Computed values

delafossite CuAlO2 (R-3m) by r2SCAN+D3 -> E_form -2.30 eV atom⁻¹
cubic V7Ge (No. 200) by WC -> E_form -0.20 eV atom⁻¹
hexagonal Nb3Ru3GeSi2 (No. 189) by PET-MAD-S 1.6 (machine-learned potential) -> E_form -0.60 eV atom⁻¹
ZrSc3Mo6Cr2 (R3m) by revTPSS (remark: doubtful: it includes the strain energy of another functional's geometry) -> E_form 0.05 eV atom⁻¹
orthorhombic Ga2AlPSb2 (No. 44) by OFR2 (remark: doubtful: it includes the strain energy of another functional's geometry) -> E_form -0.26 eV atom⁻¹
tetragonal TaPd4Cu3 (No. 139) by DFT-r2SCAN -> E_form -0.25 eV atom⁻¹
tetragonal MgAg2SnTe4 (No. 82) by DFT (LDA) -> E_form -0.18 eV atom⁻¹
monoclinic Co2GeO5 (No. 5), non-spin-polarized by r2SCAN+U -> E_form -1.41 eV atom⁻¹
Hg3Zn3Se4Te2 (Cm) by PET-OMat-S+D3(BJ) (machine-learned potential) -> E_form -0.31 eV atom⁻¹
Cs2Pt(CN)4Cl2 (C2/c) by DFT-r2SCAN -> E_form -0.35 eV atom⁻¹
hexagonal Hf2ZnC (No. 194) by DFT-PBEsol -> E_form -0.59 eV atom⁻¹
monoclinic Fe2Rh6Pd (No. 12) by DFT-r2SCAN -> E_form -0.05 eV atom⁻¹